Simulation summary

- Mg₃Bi₂S₂Cl₈ (space group C2/m): r2SCAN+D3(BJ) mean distance d_avg of the 2 nearest atoms from the Mg site 2.367 Å